Within r2SCAN+U, Co2O(AsO4) (Pnnm, no. 58) is found to have a c-axis electron effective mass of 0.61 m_0, an a-axis electron effective mass of 16 m_0 and an effective mass of electrons along the crystallographic b axis of 18 m_0.
Within r2SCAN+rVV10, Fr4HBr3 (Cmmm) is found to have a c-axis electron effective mass of 0.59 m_0, an a-axis electron effective mass of 1.1 m_0 and an effective mass of electrons along the crystallographic b axis of 1.2 m_0.
Within r²SCAN, Gd5O4(TeO3)2Cl3 (C2/m) is found to have an effective mass of electrons along the crystallographic b axis of 0.62 m_0 and a m_e* (4° from [001]) of 5.1 m_0.
Within r²SCAN, FrScF4 (Cmcm) is found to have a c-axis electron effective mass of 1.3 m_0 and an a-axis electron effective mass of 1.3 m_0.
Within r2SCAN+rVV10, C16H13N3O3 (R3, no. 146) is found to have a m_n* parallel to the (001) plane of 5.2 m_0 and a c-axis electron effective mass of 1.9 m_0.
Na3SiTe3 (P2_1/c, no. 14) was studied in r2SCAN+rVV10, where its effective mass of electrons along the crystallographic b axis equals 0.48 m_0, its m_e* (⊥ ab) equals 0.75 m_0 and its a-axis electron effective mass equals 1.1 m_0.
Within r²SCAN, NaBaP3O9·3H2O (P-1) is found to have a m_e* at 12° from [101] of 0.53 m_0, a m_e* at 13° from [1−10] of 0.54 m_0 and a m_e* at 6° from [11−1] of 0.55 m_0.
YFe2CmO6 (Pmc2_1, no. 26) was studied in r2SCAN+U, where its c-axis electron effective mass equals 3.0 m_0, its effective mass of electrons along the crystallographic b axis equals 9.6 m_0 and its a-axis electron effective mass equals 13 m_0.
C22H28Cd3N2O14P2 (P-1, no. 2) was studied in r2SCAN+rVV10, where its a-axis electron effective mass equals 6.9 m_0 and its m_e* (3° from [001]) equals 21 m_0.
Within r²SCAN, TlV5Se8 (Cm, no. 8) is found to have a m_e* (23° from [001]) of 1.9 m_0, a m_e* at 10° from [101] of 2.3 m_0 and an effective mass of electrons along the crystallographic b axis of 5.9 m_0.
Within r2SCAN+U, Na4GaCr3O8 (R-3m, no. 166) is found to have a m_n* parallel to the (001) plane of 1.4 m_0 and a c-axis electron effective mass of 3.3 m_0.
Within r²SCAN, AuIrSe4 (P2/m, no. 10) is found to have an effective mass of electrons along the crystallographic b axis of 0.23 m_0, a m_e* at 8° from [10−1] of 0.25 m_0 and a m_e* at 13° from [101] of 4.3 m_0.
Within r²SCAN, CsRbV2O6 (C2/c, no. 15) is found to have a c-axis electron effective mass of 1.8 m_0, an effective mass of electrons along the crystallographic b axis of 5.8 m_0 and an a-axis electron effective mass of 9.5 m_0.
C4H7NO2S (P2_12_12_1, no. 19) was studied in r2SCAN+rVV10, where its c-axis electron effective mass equals 4.9 m_0, its effective mass of electrons along the crystallographic b axis equals 5.5 m_0 and its a-axis electron effective mass equals 7.7 m_0.
Rb2Te2 (Pbam, no. 55) was studied in r2SCAN+rVV10, where its a-axis electron effective mass equals 0.82 m_0, its effective mass of electrons along the crystallographic b axis equals 1.1 m_0 and its c-axis electron effective mass equals 2.3 m_0.
Ag7S2BrCl2 (Imm2, no. 44) was studied in r²SCAN, where its c-axis electron effective mass equals 0.24 m_0, its effective mass of electrons along the crystallographic b axis equals 0.32 m_0 and its a-axis electron effective mass equals 0.35 m_0.
Within r2SCAN+U, (NH4)2NaVF6 (C2/m, no. 12) is found to have an effective mass of electrons along the crystallographic b axis of 12 m_0 and a c-axis electron effective mass of 18 m_0.
Within r2SCAN+rVV10, SrY2Te4 (P2/m, no. 10) is found to have an effective mass of electrons along the crystallographic b axis of 0.26 m_0, a conduction-band effective mass along the [101] axis of 0.31 m_0 and a m_e* at 2° from [10−1] of 2.9 m_0.
Rb2AuGaH6 (Cm) was studied in r²SCAN, where its effective mass of electrons along the crystallographic b axis equals 0.57 m_0, its m_e* (3° from [100]) equals 1.4 m_0 and its electron effective mass along a direction 3° from the reciprocal axis c* equals 4.2 m_0.
Within r2SCAN+rVV10, BaAgNbSe4 (P2_1/m, no. 11) is found to have an electron effective mass along a direction 5° from the reciprocal axis c* of 2.3 m_0, an effective mass of electrons along the crystallographic b axis of 2.7 m_0 and a m_e* (5° from [100]) of 3.5 m_0.
AcMgGeI (R-3m, no. 166) was studied in r2SCAN+rVV10, where its m_n* parallel to the (001) plane equals 0.51 m_0 and its c-axis electron effective mass equals 0.84 m_0.
Y3VO6 (R-3, no. 148) was studied in r2SCAN+U, where its m_n* parallel to the (001) plane equals 34 m_0 and its c-axis electron effective mass equals 32 m_0.
VRhAs (Pnma, no. 62) was studied in r²SCAN, where its a-axis electron effective mass equals 0.43 m_0, its effective mass of electrons along the crystallographic b axis equals 1.5 m_0 and its c-axis electron effective mass equals 2.1 m_0.
Within r2SCAN+U, BaFeRhO6 (P312) is found to have a m_n* parallel to the (001) plane of 18 m_0.
Within r2SCAN+U, Sr2V3O8(OH) (P2_1/m, no. 11) is found to have an effective mass of electrons along the crystallographic b axis of 7.4 m_0 and a c-axis electron effective mass of 20 m_0.
Sr10(PO4)6S (P-3, no. 147) was studied in r²SCAN, where its m_n* parallel to the (001) plane equals 1.3 m_0 and its c-axis electron effective mass equals 0.58 m_0.
Y4NiCr3O12 (P-1, no. 2) was studied in r2SCAN+U, where its electron effective mass m_e* (11° off the b-axis) equals 1.3 m_0 and its electron effective mass at 11° from the normal to the bc plane equals 9.7 m_0.
Within r2SCAN+U, BaCrF4 (I4/mcm, no. 140) is found to have a m_n* parallel to the (001) plane of 0.73 m_0 and a c-axis electron effective mass of 0.74 m_0.
Rb5GeP3 (Pnma, no. 62) was studied in r2SCAN+rVV10, where its effective mass of electrons along the crystallographic b axis equals 0.94 m_0, its a-axis electron effective mass equals 0.95 m_0 and its c-axis electron effective mass equals 2.1 m_0.
Within r²SCAN, Eu2ThH8 (Immm, no. 71) is found to have an a-axis electron effective mass of 1.2 m_0, an effective mass of electrons along the crystallographic b axis of 2.4 m_0 and a c-axis electron effective mass of 14 m_0.
Within r2SCAN+rVV10, UC10O2N2H10Cl4 (P-1) is found to have an electron effective mass m_e* (3° off the b-axis) of 4.4 m_0, a m_e* at 21° from [101] of 8.6 m_0 and an electron effective mass at 13° from the normal to the bc plane of 14 m_0.
Within r2SCAN+rVV10, C12H13N5O2S (P-1) is found to have a m_e* at 17° from [1−10] of 5.6 m_0, a m_e* at 14° from [110] of 15 m_0 and a m_e* (5° from [001]) of 33 m_0.